compound; method; remark; material density [g/cc]; Young's modulus (Y) [GPa]; average cation CN; average distance between bonded atoms [angstrom]; formation energy E_f [eV atom⁻¹]
a-Hf₃₀.₂Al₃.₇O₆₆; r²SCAN+rVV10; a learned potential made the glass; 8.894; 141.415; 6.176; 2.079; -3.673